Calculated properties

## Y-Nb-Co compound YNb2Co2 (I4/mmm)
DFT (r2SCAN) results
ρ × λ (worst axis): 12.2 ×10⁻¹⁶ Ω m²

## Na-Ba-Pd compound NaBa5Pd2 (Immm)
DFT (r2SCAN) results
ρ × λ (worst axis): 51.5 ×10⁻¹⁶ Ω m²
spin polarization of the current: -9 %